Crystal  Symmetry  Case  Method  Vacuum work function [eV]
Mo10Re3Al  P4/mmm  (107) surface  DFT-r2SCAN  4.66